Simulation summary

rhombohedral Sn2SSe (#166) was studied in DFT (PBEsol), where its unit-cell volume (hexagonal axes) equals 298.9 Å³, its number of formula units Z equals 3 and its volume per atom equals 24.91 Å³.
Within r2SCAN meta-GGA, Zn2SiO4-II is found to have a unit-cell volume of 316.7 Å³ and a number of formula units Z of 4.
orthorhombic HfSiO4 (#65) was studied in r2SCAN meta-GGA, where its unit-cell volume (Z = 2) equals 121.7 Å³.
Within DFT (PBEsol), TiSn3Sb5 (Pm) is found to have a unit-cell volume of 1910 Å³ and a number of atoms in the cell of 72.
tetragonal Sr2HfZrO6 (#87) was studied in MACE-MPA-0+D3(BJ) (machine-learned potential), where its unit-cell volume equals 278.6 Å³ and its number of formula units Z equals 2.
Within r2SCAN meta-GGA, orthorhombic Ti3MoPb2 (#65) is found to have a unit-cell volume (12 atoms) of 222.7 Å³.
monoclinic BiNbO4 (#15) was studied in r2SCAN meta-GGA, where its unit-cell volume (24 atoms) equals 316.1 Å³.
tetragonal CaPtSiGe2 (#107) was studied in SCAN+rVV10, where its unit-cell volume equals 185.1 Å³ and its number of formula units Z equals 2.